We ran vdW-DF2 on TiAgAl2 (P-6m2) (remark: doubtful: it includes the strain energy of another functional's geometry) and found that its formation energy is -0.12 eV per atom.
When LiFeMoI6 (P312, no. 149) is calculated with r2SCAN+U+rVV10, the formation energy is -0.67 eV per atom.
We ran r2SCAN+rVV10 on CsPbF3 (Amm2, no. 38) and found that its formation energy is -2.73 eV per atom.
We ran DFT (PBE) on VMoC (I-4m2, no. 119) and found that its formation energy is -0.24 eV per atom.
We ran DFT (PBE) on CuGeAs (P2_13, no. 198) and found that its formation energy is 0.13 eV per atom.
When Ca2Mg3Hg3Sb (P6_3/mcm, no. 193) is calculated with DFT (r2SCAN), the formation energy is -0.34 eV per atom.
We ran DFT (PBE) on MnWO4 (P6_3mc, no. 186) and found that its formation energy is -1.97 eV per atom. In the lab, MnWO4 (monoclinic, P2/c) shows a formation enthalpy of -1305.8 kJ/mol, or -2.2556 eV/atom (298 K).
We ran DFT (r2SCAN) on Fe2Co6H (I4/mmm, no. 139) and found that its formation energy is -0.02 eV per atom.